Computed values

| compound | symmetry | theory | result |
|---|---|---|---|
| HoNiIn5 | P4/mmm | r2SCAN+rVV10, with independent particles | optical constant k of the film at 193 nm 2.21; film n at 193 nm 0.81; layer thickness d (OD = 3, λ = 193 nm) 52 nm |
| NbGa$_{11}$La$_{6}$O$_{28}$ | C2, #5 | r2SCAN with the gap of HSE06, with independent particles | optical constant k of the film at 193 nm 0.35; film n at 193 nm 2.34 |